First-principles data

RbClF2 (space group R-3m) by DFT-PBEsol => cell volume V (hexagonal axes) 311.1 Å³, number of formula units Z 3, volume per atom 25.92 Å³
HfTiRuFe (space group P4mm) by TM => volume of the unit cell (4 atoms) 58.86 Å³
LiSbO3 (space group R-3c) by r²SCAN+SOC => unit-cell volume (hexagonal axes, 30 atoms) 310.8 Å³
RbAuTe (space group P6$_3$/mmc) by r²SCAN+rVV10 => unit-cell volume 196.7 Å³, number of formula units Z 2
ZrTa$_2$C$_3$ (space group P-3m1) by DFT-PBEsol => volume of the conventional unit cell (6 atoms) 68.79 Å³
SiGe (space group P-6m2) by GFN1-xTB (tight binding) => unit cell volume 92.72 Å³, number of atoms in the cell 4
HgPtAsO6 (space group P-31c) by DFT (r2SCAN) => volume of the unit cell (Z = 2) 217.1 Å³
NaLiTiTeO$_6$ (space group R3) by DFT-PBEsol => unit cell volume (hexagonal axes, Z = 3) 357.2 Å³
AcLaTl2Se4 (space group P2/m) by HSE12s => unit-cell volume 268.4 Å³, number of formula units Z 1
Ta$_3$MoGa$_2$C$_2$ (space group P3m1) by PET-MAD-S 1.6 (machine-learned potential) => conventional cell volume (Z = 1) 111.4 Å³, volume per atom 13.93 Å³
Cd$_4$MnSeS$_4$ (space group I-4) by r²SCAN+rVV10 => cell volume V 497.0 Å³, number of formula units Z 2, volume per atom 24.85 Å³
LuFeC2 (space group Amm2) by DFT-PBEsol => volume of the unit cell (Z = 2) 89.04 Å³
ZrCoAs (space group P4$_2$/mmc) by RPBE => unit-cell volume (6 atoms) 106.7 Å³
SnGeSiO$_6$ (space group P2) by MACE-MPA-0 (machine-learned potential) => unit cell volume (9 atoms) 158.4 Å³, volume per atom 17.61 Å³
BaPd$_2$Al (space group P6$_3$/mmc) by SevenNet-l3i5 (machine-learned potential) => cell volume 195.7 Å³, number of formula units Z 2, volume per atom 24.46 Å³
CdSiTe$_2$ (space group P-6m2) by DFT (LDA) => volume of the conventional unit cell 237.4 Å³, number of atoms in the cell 8
antiperovskite MgCNi$_3$ by vdW-DF2 => volume of the unit cell 59.70 Å³, number of atoms in the cell 5, volume per atom 11.94 Å³
Ni$_3$PtPd$_8$Tl$_4$ (space group I4/mmm) by DFT-PBEsol => volume of the conventional unit cell (32 atoms) 495.8 Å³
Cd$_2$B (space group P-3m1) by hybrid DFT (HSE06) => unit cell volume 98.03 Å³, number of formula units Z 2, volume per atom 16.34 Å³
vanadium(IV) sulfide (VS$_2$) (space group P6$_3$mc) by DFT (LDA) (remark: not the ground state; doubtful) => unit-cell volume (Z = 2) 94.69 Å³
SrIn4AgPd2 (space group Immm) by DFT-PBEsol => cell volume 348.6 Å³, number of formula units Z 2
silver(I) iodide (AgI) (space group Cmme) by r²SCAN+D3(BJ) (remark: doubtful: it relaxed to a cell whose proportions differ from the given one's by over 8%) => unit cell volume (Z = 4) 278.8 Å³
BaW2O6 (space group Cmcm) by DFT (r2SCAN) => volume of the unit cell (36 atoms) 505.8 Å³
Sr$_2$CaMgZn$_2$N$_4$ (space group Amm2) by PET-OMAD-S (machine-learned potential) => volume of the unit cell (20 atoms) 331.2 Å³